First-principles data

rhombohedral Ti₈C₃ON₄ (space group R3̄m, #166) by r2SCAN → E_hull 15 meV/atom, E_coh 6.87 eV atom⁻¹, N(E_F) 0.34 per eV per atom, γ_band 12.8 mJ/(mol K²), density ρ 5.23 g/cm3
Cs2MgTiMo4O16 (space group P-1) by r2SCAN, harmonic → ratio of upper to lower edge energy of the lowest-energy phonon gap with the r2SCAN meta-GGA (taken as 1 if gapless) 1.51, r2SCAN ZPE 67.4 meV/atom, harmonic vibrational entropy at 298 K from r2SCAN 600 J/(mol K)
monoclinic Co₆Al₁₉ (space group C2/m, #12) by PBEsol+DMFT at 600 K with a fixed double counting → smaller of the magnetic-ion shares of the valence and conduction band edge states in DMFT, taken as 0 when no gap exists or a wide band sets it 0.00 %, electronic heat capacity coefficient by DMFT 20 mJ/(mol K²)
monoclinic C₈H₄O₄Sn (space group C2, #5) by r2SCAN+rVV10 → isochoric heat capacity C_V at T = 50 K 48 J/(mol K), isochoric heat capacity C_V at T = 100 K 90 J/(mol K), isochoric heat capacity C_V at T = 200 K 143 J/(mol K), isochoric heat capacity C_V at T = 298 K 189 J/(mol K), isochoric heat capacity C_V at T = 600 K 291 J/(mol K), isochoric heat capacity C_V at T = 1000 K 352 J/(mol K)
Ag2V3TeS6 (space group Pm) by r2SCAN → E_hull 0.0 meV/atom, E_coh 4.15 eV atom⁻¹, N(E_F) 0.17 per eV per atom, γ_band 4.8 mJ/(mol K²), density ρ 5.27 g/cm3, E_form (SOC) -0.836 eV atom⁻¹
cubic Y₂IrAg (space group Fm3̄m, #225) by r2SCAN → E_hull 15 meV/atom, E_coh 5.19 eV atom⁻¹, N(E_F) 0.56 per eV per atom, γ_band 5.28 mJ/(mol K²), density ρ 9.23 g/cm3, E_form (SOC) -0.623 eV atom⁻¹
cubic Au₄InPd₇ (space group P4̄3m, #215) by PBEsol+DMFT → electronic specific heat coefficient 13.25 mJ/(mol K²)
rhombohedral Sc₅Zr₃N₈ (space group R3̄m, #166), element: N by r2SCAN, harmonic → ratio of upper to lower edge energy of the lowest-energy phonon gap with the r2SCAN meta-GGA (taken as 1 if gapless) 1.11, r2SCAN ZPE 68.5 meV/atom, harmonic vibrational entropy at 298 K from r2SCAN 256 J/(mol K), centroid of the N-projected phonon DOS calculated with r2SCAN 484 cm-1, average force constant of the N atoms from the r2SCAN meta-GGA 196 N/m, RMS displacement of N along one axis at 0 K (r2SCAN) 0.0509 angstrom
monoclinic Y₄NiS₃ (space group P2/c, #13) by r2SCAN, harmonic, at constant volume → molar heat capacity at constant volume at 298 K (harmonic, r²SCAN) 186.4 J/(mol K)
amorphous Hf52Al31Si17 oxide by r2SCAN+rVV10 (remark: a learned potential made the glass) → lattice vibrational entropy at 300 K 2.06 k_B per atom, zero-point energy per atom 80.8 meV/atom
orthorhombic KCuZrSe₃ (space group Cmcm, #63) by a learned potential, harmonic, on a structure that the potential relaxed and DFT didn't → upper edge divided by lower edge of the lowest-frequency gap in the phonon spectrum computed with a machine-learning force field (1 without a gap) 1, ZPE (MLIP) 25.8 meV/atom, harmonic lattice entropy at 298 K from ML force field phonons 228.6 J/(mol K)
trigonal PtPd₂ (space group P3̄m1, #164) by PBEsol+DMFT → electronic specific heat coefficient 11.892 mJ/(mol K²)